Simulation summary

Compound & Space group & Functional & Cobalt electric field gradient (V$_{zz}$) [×10²¹ V/m²] & Asymmetry parameter of the electric field gradient at Co & Magnitude of the Co quadrupole coupling constant [MHz] & Highest-frequency Co NQR line [MHz] \\
\hline
Rh$_5$CoSc$_6$ & Cmmm & r²SCAN & -0.61 & 0.29 & 6.18 & 1.31 \\